According to r2SCAN+U shifted to the HSE06 gap, MoSnGaO6 (P4_2nm) has a static refractive index n(0) of 2.30, a high-frequency dielectric constant ε∞ of 5.30, a refractive index at 589 nm of 2.44, a static electronic birefringence of 0.119, a double refraction for 589 nm light of 0.137 and a direct absorption onset at α = 1 μm⁻¹ of 3.20 eV.
According to r2SCAN+rVV10 shifted to the HSE06 gap, BeAg2SiTe4 (I-4) has a static refractive index n(0) of 2.94, a high-frequency dielectric constant ε∞ of 8.65, a refractive index at 589 nm of 3.55, a static electronic birefringence of 0.035, a double refraction for 589 nm light of 0.029 and a direct absorption onset at α = 1 μm⁻¹ of 2.07 eV.
According to r2SCAN+rVV10 shifted to the HSE06 gap, AgZnInSe3 (Cm) has a static refractive index n(0) of 2.68, a high-frequency dielectric constant ε∞ of 7.16, a refractive index at 589 nm of 2.84, a static electronic birefringence of 0.034, a double refraction for 589 nm light of 0.247 and a direct absorption onset at α = 1 μm⁻¹ of 1.06 eV.
According to r2SCAN shifted to the HSE06 gap, kovdorskite (Mg2(PO4)(OH)·3H2O) has a static refractive index n(0) of 1.53, a high-frequency dielectric constant ε∞ of 2.35, a refractive index at 589 nm of 1.54, a static electronic birefringence of 0.027, a double refraction for 589 nm light of 0.026 and a reciprocal dispersive power of 86. When Mg2(PO4)(OH)·3H2O (P21/c) is measured, the refractive index is 1.542 (kovdorskite, at 589 nm, single value given for monoclinic crystal).
At the r2SCAN shifted to the HSE06 gap + spin-orbit coupling level, Tl2RbI3 (I4/mmm) shows a static refractive index n(0) of 2.19, a high-frequency dielectric constant ε∞ of 4.80, a refractive index at 589 nm of 2.38, a static electronic birefringence of 0.025, a double refraction for 589 nm light of 0.060 and a direct absorption onset at α = 1 μm⁻¹ of 2.73 eV.
According to r2SCAN shifted to the HSE06 gap, YbBi2O4Cl (P4/mmm) has a static refractive index n(0) of 2.14, a high-frequency dielectric constant ε∞ of 4.60, a refractive index at 589 nm of 2.21, a static electronic birefringence of 0.079, a double refraction for 589 nm light of 0.084 and a direct absorption onset at α = 1 μm⁻¹ of 3.41 eV.
At the r2SCAN shifted to the HSE06 gap level, MnCuRbS2 (I-4m2) shows a static refractive index n(0) of 2.28, a high-frequency dielectric constant ε∞ of 5.21, a refractive index at 589 nm of 2.43, a static electronic birefringence of 0.200, a double refraction for 589 nm light of 0.264 and a reciprocal dispersive power of 10.
At the r2SCAN shifted to the HSE06 gap level, ZnCdMg30O32 (P4/mmm) shows a static refractive index n(0) of 1.71, a high-frequency dielectric constant ε∞ of 2.92, a refractive index at 589 nm of 1.73, a static electronic birefringence of 0.000, a double refraction for 589 nm light of 0.000 and a reciprocal dispersive power of 62.
According to r2SCAN+rVV10 shifted to the HSE06 gap, ZnCs2SiS4 (Fddd) has a static refractive index n(0) of 1.96, a high-frequency dielectric constant ε∞ of 3.82, a refractive index at 589 nm of 2.01, a static electronic birefringence of 0.099, a double refraction for 589 nm light of 0.110 and a reciprocal dispersive power of 27.
At the r2SCAN shifted to the HSE06 gap level, Ag2BaGeF8 (P2/m) shows a static refractive index n(0) of 1.55, a high-frequency dielectric constant ε∞ of 2.40, a refractive index at 589 nm of 1.56, a static electronic birefringence of 0.020, a double refraction for 589 nm light of 0.020 and a reciprocal dispersive power of 64.
At the r2SCAN+rVV10 shifted to the HSE06 gap level, PmAgCs2I6 (P-3m1) shows a static refractive index n(0) of 2.02, a high-frequency dielectric constant ε∞ of 4.10, a refractive index at 589 nm of 2.11, a static electronic birefringence of 0.009, a double refraction for 589 nm light of 0.021 and a reciprocal dispersive power of 15.
At the r2SCAN shifted to the HSE06 gap level, Cd2CaSrO4 (Cmmm) shows a static refractive index n(0) of 2.11, a high-frequency dielectric constant ε∞ of 4.45, a refractive index at 589 nm of 2.29, a static electronic birefringence of 0.016, a double refraction for 589 nm light of 0.013 and a direct absorption onset at α = 1 μm⁻¹ of 2.18 eV.